Simulation summary

According to GGA-PBEsol, Ge3In2O12Rb2Si (P1, triclinic) has a unit cell volume of 272.3 Å³ and a number of formula units Z of 1. According to GAM, CaO3Sn (I4/mcm, tetragonal) has a unit cell volume of 262.8 Å³ and a number of atoms in the cell of 20. According to GGA-PBEsol, PbTe (P6_3/mmc, hexagonal) has a unit cell volume of 165.9 Å³ and a number of atoms in the cell of 4. At the PBE+D3 level, FeSi-type AlPt shows a unit cell volume (Z = 4) of 114.9 Å³ and a volume per atom of 14.36 Å³. At the GGA-PBEsol level, Ag2AlPd (F-43m, cubic) shows a unit cell volume (16 atoms) of 247.5 Å³. According to MS2, BaKO6Ta2 (Fm-3m, cubic) has a unit cell volume of 527.6 Å³ and a number of atoms in the cell of 40. At the r2SCAN+rVV10 level, AcPr2S6Tl3 (C2/m, monoclinic) shows a unit cell volume of 696.2 Å³, a number of formula units Z of 2 and a volume per atom of 29.01 Å³. According to r2SCAN+D3(BJ), PtTe2 (P6_3mc, hexagonal) has a unit cell volume of 157.1 Å³ and a number of formula units Z of 2. At the GGA-PBEsol level, Co2Fe2Ni (I4mm, tetragonal) shows a unit cell volume of 108.2 Å³, a number of atoms in the cell of 10 and a volume per atom of 10.82 Å³. At the r2SCAN+rVV10 level, 2H-NbS2 (P6_3/mmc, hexagonal) shows a unit cell volume (Z = 2) of 117.3 Å³. At the GGA-PBEsol level, NaNbS2 (P6_3/mmc, hexagonal) shows a unit cell volume (8 atoms) of 139.7 Å³. According to SevenNet-0 (machine-learned potential), Cd5PbSe6 (R3, rhombohedral) has a unit cell volume (hexagonal axes) of 1132 Å³ and a number of formula units Z of 3.